Computed values

Formula & Symmetry & Functional & Remark & Result \\
\hline
triclinic FeSi$_{4}$As$_{4}$ & P1, no. 1 & r²SCAN & signs depend on the cell's orientation & second-order non-linear optical coefficient d32 -7.95 pm/V; second-order non-linear optical coefficient d12 6.87 pm/V; second-order non-linear optical coefficient d31 -5.26 pm/V; second-order non-linear optical coefficient d23 -4.01 pm/V \\
beta-mercuric iodate & - & r²SCAN & signs depend on the cell's orientation & second-order non-linear optical coefficient d22 -6.10 pm/V; second-order non-linear optical coefficient d23 -5.09 pm/V; second-order non-linear optical coefficient d16 -4.80 pm/V; second-order non-linear optical coefficient d14 -1.78 pm/V \\
monoclinic Ga$_{2}$Se$_{2}$S & Cc, no. 9 & r²SCAN & signs depend on the cell's orientation & second-order non-linear optical coefficient d33 -22.3 pm/V; second-order non-linear optical coefficient d31 13.8 pm/V; second-order non-linear optical coefficient d32 11.4 pm/V; second-order non-linear optical coefficient d13 -7.70 pm/V; second-order non-linear optical coefficient d11 -6.50 pm/V; second-order non-linear optical coefficient d12 -0.17 pm/V \\
CdS & P63mc & r²SCAN & signs depend on the cell's orientation & second-order non-linear optical coefficient d33 15.4 pm/V; second-order non-linear optical coefficient d31 -8.02 pm/V \\
triclinic BaSiB$_{2}$Se$_{6}$ & P1, no. 1 & r²SCAN & signs depend on the cell's orientation & second-order non-linear optical coefficient d22 -28.6 pm/V; second-order non-linear optical coefficient d11 -18.6 pm/V; second-order non-linear optical coefficient d13 15.8 pm/V; second-order non-linear optical coefficient d16 11.1 pm/V; second-order non-linear optical coefficient d33 -10.2 pm/V; second-order non-linear optical coefficient d31 -7.63 pm/V \\
orthorhombic BeSeO$_{3}$·H$_{2}$O & P2$_{1}$2$_{1}$2$_{1}$, no. 19 & r²SCAN & signs depend on the cell's orientation & second-order non-linear optical coefficient d14 0.11 pm/V \\